| formula | symmetry | system | functional | highest power factor over relaxation time (300 K) [×10¹⁰ W/(m K² s)] | highest power factor over relaxation time (600 K) [×10¹⁰ W/(m K² s)] | highest power factor over relaxation time (900 K) [×10¹⁰ W/(m K² s)] |
|---|---|---|---|---|---|---|
| SrTeO3 | P21/c | holes | HSE06+SOC | 15 | 19 | 18 |